[r²SCAN] EuI3O9 (P2_1/c): electron effective mass mn* (density of states) = 11 m₀, effective density of states in the conduction band at 300 K = 9.3e+20 per cm³, energy difference from the first conduction band to the next with the same spin = 0.00 eV, E_CBM(opposite spin) − E_CBM = 3.46 eV, effective mass of holes = 4.8 m₀, hole DOS effective mass = 2.7 m₀
[r²SCAN] LiCmO2 (P2_1/c): electron effective mass mn* (density of states) = 0.88 m₀, effective density of states in the conduction band at 300 K = 2.1e+19 per cm³, energy difference from the first conduction band to the next with the same spin = 0.47 eV, effective mass of holes = 7.7 m₀, hole DOS effective mass = 7.3 m₀, valence band effective density of states Nv at 300 K = 4.9e+20 per cm³
[r²SCAN+U] Bi6FeP2O14F2 (C2/c): electron effective mass mn* (density of states) = 0.62 m₀, effective density of states in the conduction band at 300 K = 1.2e+19 per cm³, energy difference from the first conduction band to the next with the same spin = 0.03 eV, hole DOS effective mass = 21 m₀, valence band effective density of states Nv at 300 K = 2.4e+21 per cm³, energy separation to the next valence band of the same spin = 0.00 eV
[r²SCAN] Ba3(SeO3)2Br2 (C2/c): electron effective mass mn* (density of states) = 1.7 m₀, effective density of states in the conduction band at 300 K = 5.5e+19 per cm³, splitting between the lowest and second-lowest conduction bands = 0.21 eV, effective mass of holes = 7.4 m₀, hole DOS effective mass = 12 m₀, valence band effective density of states Nv at 300 K = 1.1e+21 per cm³
[r²SCAN+rVV10] (Br5)(AsF6) (C2/c): electron effective mass mn* (density of states) = 7.8 m₀, effective density of states in the conduction band at 300 K = 5.5e+20 per cm³, splitting between the lowest and second-lowest conduction bands = 0.00 eV, effective mass of holes = 2.5 m₀, hole DOS effective mass = 2.6 m₀, valence band effective density of states Nv at 300 K = 1e+20 per cm³
[r²SCAN+U] TbFeO3 (Pnma): electron effective mass mn* (density of states) = 3.3 m₀, effective density of states in the conduction band at 300 K = 1.5e+20 per cm³, energy difference from the first conduction band to the next with the same spin = 0.01 eV, effective mass of holes = 2.5 m₀, hole DOS effective mass = 2.8 m₀, valence band effective density of states Nv at 300 K = 1.2e+20 per cm³
[r²SCAN+rVV10] PuCl4 (P2/c): electron effective mass mn* (density of states) = 8.2 m₀, effective density of states in the conduction band at 300 K = 5.9e+20 per cm³, energy difference from the first conduction band to the next with the same spin = 0.00 eV, E_CBM(opposite spin) − E_CBM = 1.13 eV, effective mass of holes = 5.1 m₀, hole DOS effective mass = 3.7 m₀
[r²SCAN+rVV10] Li6CdI8 (Fm-3m): electron effective mass mn* (density of states) = 0.36 m₀, effective density of states in the conduction band at 300 K = 5.5e+18 per cm³, splitting between the lowest and second-lowest conduction bands = 2.14 eV, effective mass of holes = 1.9 m₀, hole DOS effective mass = 11 m₀, valence band effective density of states Nv at 300 K = 8.9e+20 per cm³
[r²SCAN+rVV10] BaGeS3 (P2_1/c): electron effective mass mn* (density of states) = 0.78 m₀, effective density of states in the conduction band at 300 K = 1.7e+19 per cm³, splitting between the lowest and second-lowest conduction bands = 0.03 eV, effective mass of holes = 1.4 m₀, hole DOS effective mass = 1.6 m₀, valence band effective density of states Nv at 300 K = 4.9e+19 per cm³
[r²SCAN+rVV10] C7H13NO8 (P21): electron effective mass mn* (density of states) = 10 m₀, effective density of states in the conduction band at 300 K = 8e+20 per cm³, splitting between the lowest and second-lowest conduction bands = 0.00 eV, effective mass of holes = 6.6 m₀, hole DOS effective mass = 5.6 m₀, valence band effective density of states Nv at 300 K = 3.3e+20 per cm³
[r²SCAN+rVV10] C16H15ClN2OS (P-1): electron effective mass mn* (density of states) = 8.9 m₀, effective density of states in the conduction band at 300 K = 6.7e+20 per cm³, splitting between the lowest and second-lowest conduction bands = 0.11 eV, effective mass of holes = 26 m₀, hole DOS effective mass = 11 m₀, valence band effective density of states Nv at 300 K = 9.1e+20 per cm³
[r²SCAN+rVV10] hexagonal LaCl3 (P63/m): electron effective mass mn* (density of states) = 28 m₀, effective density of states in the conduction band at 300 K = 3.8e+21 per cm³, splitting between the lowest and second-lowest conduction bands = 0.00 eV, effective mass of holes = 2.5 m₀, hole DOS effective mass = 6.4 m₀, valence band effective density of states Nv at 300 K = 4.1e+20 per cm³
[r²SCAN+rVV10] C10H8Cl4O6Pb (C2/c): electron effective mass mn* (density of states) = 4.1 m₀, effective density of states in the conduction band at 300 K = 2.1e+20 per cm³, splitting between the lowest and second-lowest conduction bands = 0.00 eV, effective mass of holes = 5.8 m₀, hole DOS effective mass = 8.2 m₀, valence band effective density of states Nv at 300 K = 5.9e+20 per cm³
[r²SCAN+U] LiAgMoCl6 (P-31c): electron effective mass mn* (density of states) = 1.8 m₀, effective density of states in the conduction band at 300 K = 6e+19 per cm³, energy difference from the first conduction band to the next with the same spin = 0.00 eV, E_CBM(opposite spin) − E_CBM = 1.34 eV, effective mass of holes = 2.1 m₀, hole DOS effective mass = 3.0 m₀
[r²SCAN+U] Fe6OF11 (P1): electron effective mass mn* (density of states) = 21 m₀, effective density of states in the conduction band at 300 K = 2.4e+21 per cm³, energy difference from the first conduction band to the next with the same spin = 0.08 eV, E_CBM(opposite spin) − E_CBM = 1.68 eV, hole DOS effective mass = 25 m₀, valence band effective density of states Nv at 300 K = 3.2e+21 per cm³
[r²SCAN] CaCuO2 (C2/m): electron effective mass mn* (density of states) = 18 m₀, effective density of states in the conduction band at 300 K = 2e+21 per cm³, energy difference from the first conduction band to the next with the same spin = 2.84 eV, effective mass of holes = 3.0 m₀, hole DOS effective mass = 9.3 m₀, valence band effective density of states Nv at 300 K = 7.2e+20 per cm³